Computed values

Ce$_2$Co$_3$Ga (space group R$\bar{3}$m) | DFT-PBE | unit cell volume (hexagonal axes, Z = 3) 286.6 Å³ | volume per atom 15.92 Å³
apatite-type calcium arsenate fluoride | DFT-r2SCAN | cell volume V 567.4 Å³ | number of formula units Z 2
Mg$_2$Cd$_2$Se$_2$TeS (space group P1) | DFT-PBEsol | unit-cell volume 221.2 Å³ | number of formula units Z 1
SrCaSn$_2$O$_6$ (space group Amm2) | rigid-ion Morse (force field) | cell volume V 255.0 Å³ | number of atoms in the cell 20
NaVOF4 (space group P21/c) | DFT-r2SCAN | conventional cell volume 369.6 Å³ | number of formula units Z 4
Fe$_2$AlS$_2$ (space group I4/mmm) | DFT-r2SCAN | volume of the unit cell 160.8 Å³ | number of atoms in the cell 10
Li$_2$PbSb$_2$O$_7$ (space group I4/mmm) | DFT-PBE | unit cell volume 310.6 Å³ | number of formula units Z 2 | volume per atom 12.94 Å³
Sn3Si3N8 (space group Pm) | PET-OMat-S (machine-learned potential) | conventional cell volume 190.1 Å³ | number of formula units Z 1 | volume per atom 13.58 Å³
La$_3$(CN$_2$)$_4$I (space group P2$_1$/m) | r2SCAN+rVV10 | unit cell volume (Z = 2) 510.1 Å³
PbGe$_9$ (space group Cm) | GFN1-xTB (tight binding) | unit cell volume 517.3 Å³ | number of formula units Z 2
CaAlSn$_5$ (space group P$\bar{3}$m1) | DFT-r2SCAN | unit cell volume (70 atoms) 2189 Å³
hexagonal-diamond germanium (space group P6$_3$/mmc) | PET-MAD-S 1.6 (machine-learned potential) | cell volume (4 atoms) 92.14 Å³